Simulation summary

α-Al2O3 [R-3c], Ca on Al's site next to F on O's site / r²SCAN / lowest energy found at a separation of 3.22 Å relative to the nearest-neighbor pair (charge state 0): 0.50 eV / lowest energy found at a separation of 3.43 Å relative to the nearest-neighbor pair (charge state 0): 0.55 eV / lowest energy found at a separation of 3.56 Å relative to the nearest-neighbor pair (charge state 0): 0.54 eV / lowest energy found at a separation of 3.86 Å relative to the nearest-neighbor pair (charge state 0): 0.42 eV / lowest energy found at a separation of 4.16 Å relative to the nearest-neighbor pair (charge state 0): 0.19 eV / lowest energy found at a separation of 4.33 Å relative to the nearest-neighbor pair (charge state 0): 0.44 eV